Computed values

formula  space group  method  enthalpy of formation [eV/atom]
NiPS₃  C2/m  r²SCAN+rVV10  -0.4
Sc3Pd4In4  Immm  r2SCAN meta-GGA  -0.7
MoPd3Pt4  I4/mmm  r2SCAN meta-GGA  -0.2
CaAgSn3  Cmmm  r2SCAN meta-GGA  -0.2
Zn₄Ga₅Al₂ intermetallic  C2/m  r2SCAN meta-GGA  0.1
In₃Al₂As₄Sb  R3m  vdW-DF2  -0.3
Hf₂CuZn₁₆ intermetallic  R3m  r2SCAN meta-GGA  -0.1
Sc3Sn  Pm-3m  r2SCAN meta-GGA  -0.5